Calculated properties

[DFT-r2SCAN] NiAs-type nickel bismuthide (P63/mmc): 1D u_rms(Ni) at 298 K = 0.096 Å, 1D u_rms(Bi) at 298 K = 0.085 Å
[r2SCAN+rVV10] Ca6Se5Te (C2/m): electron band mass = 0.40 m_e
[r2SCAN+rVV10] MoTe8W3 (P-6m2): shortest Mo–Te distance = 2.72 Å, shortest W–Te distance = 2.72 Å
[PET-OMat-S (machine-learned potential)] InY4Ga3 (P4/mmm): Hill shear modulus = 21.97 GPa, E_VRH = 59.01 GPa, second-order elastic constant C11 = 114.6 GPa, second-order elastic constant C12 = 14.37 GPa, second-order elastic constant C13 = 59.02 GPa, second-order elastic constant C33 = 68.87 GPa
[r2SCAN+rVV10] Bi2Ge0.25Mn0.75Te4 (R-3m), random-alloy phase: ΔE_mix = -0.9 meV per atom, interaction parameter Ω = -0.035 eV per shared site, ρ_calc = 7.31 g/cc
[DFT-r2SCAN] Be4CrIr (F-43m): DOS at EF with SOC = 0.17 per eV per atom, cohesive energy Ec including the spin-orbit interaction = 4.64 eV atom⁻¹
[r2SCAN+rVV10] LiZn(100) [Fd-3m] grown on PbS(100) [Fm-3m]: minimum interfacial distance = 2.37 Å
[r2SCAN+U+rVV10] Cl15CoPa6 (Im-3m): average Bader charge of Co = -2.17 e, average Bader charge of Pa = 2.06 e, average Bader charge of Cl = -0.68 e